DFT results

Calculations on Tb<sub>2</sub>NpN<sub>4</sub> in Pbam, No. 55 with r2SCAN shifted to the HSE06 gap yield a n<sub>a</sub>(589 nm) of 2.85, a real part of the refractive index for E ∥ b at 589 nm of 2.90 and a refractive index n in the crystallographic c direction at λ = 589 nm of 2.87.
With r2SCAN shifted to the HSE06 gap, we obtain for Ag<sub>2</sub>ZnO<sub>4</sub> in I4<sub>1</sub>/a, No. 88 a n<sub>o</sub>(589 nm) of 3.44 and a refractive index n in the crystallographic c direction at λ = 589 nm of 3.56.
Calculations on SrLaFeSnO6 in Pc with r2SCAN+U shifted to the HSE06 gap yield an index of refraction at 589 nm for light polarized perpendicular to the ab-plane of 2.11, a real part of the refractive index for E ∥ b at 589 nm of 2.13 and a n<sub>a</sub>(589 nm) of 2.13.
Calculations on C<sub>7</sub>H<sub>10</sub>F<sub>6</sub>O<sub>4</sub> in C2/c, No. 15 with r2SCAN+rVV10 shifted to the HSE06 gap yield a real part of the refractive index for E ∥ b at 589 nm of 1.47, a n<sub>a</sub>(589 nm) of 1.48 and an index of refraction at 589 nm for light polarized perpendicular to the ab-plane of 1.49.